DFT results

[r²SCAN] rock-salt SnP: cell volume (8 atoms) = 171.2 Å³
[GGA-PBE] Bi2Mg2Ca [P-3m1]: cell volume = 153.6 Å³, number of atoms in the cell = 5, volume per atom = 30.71 Å³